Computed values

Crystal	Space group	Functional	Result
IrRhZnSi	No. 216	DFT-r2SCAN	unit cell volume 207.2 Å³; number of atoms in the cell 16
LuMoO4	No. 2	DFT-HSE06	unit cell volume (Z = 2) 151.8 Å³
ZrNb2N3	No. 164	PW91	unit-cell volume 67.26 Å³; number of formula units Z 1
CaCdZn2S4	No. 38	DFT-PBEsol	volume of the unit cell 367.5 Å³; number of atoms in the cell 16